Calculated properties

## SmScGe (No. 139)
r²SCAN results
unscreened plasma energy of free electrons: 2.19 eV
least unscreened plasma energy over polarisations: 1.45 eV
lowest plasmon: 14.34 eV
sunlight absorbed by an opaque piece: 54 %
daylight through a 10 nm film: 28 %
width of hyperbolic range: 0.00 eV

## Sc2Pd3Cu3 (No. 47)
r²SCAN results
unscreened plasma energy of free electrons: 3.82 eV
least unscreened plasma energy over polarisations: 3.15 eV
lowest plasmon: 11.54 eV
sunlight absorbed by an opaque piece: 43 %
daylight through a 10 nm film: 19 %
width of hyperbolic range: 0.00 eV

## Ca3LaRh (No. 12)
r²SCAN results
unscreened plasma energy of free electrons: 2.08 eV
least unscreened plasma energy over polarisations: 1.68 eV
lowest plasmon: 9.90 eV
plasmonic quality −ε1/ε2 at 633 nm: 0.58
sunlight absorbed by an opaque piece: 42 %
daylight through a 10 nm film: 49 %

## Sn2TaS2 (No. 194)
r2SCAN+rVV10 results
unscreened plasma energy of free electrons: 4.43 eV
least unscreened plasma energy over polarisations: 0.71 eV
lowest plasmon: 11.14 eV
plasmonic quality −ε1/ε2 at 633 nm: 0.39
sunlight absorbed by an opaque piece: 38 %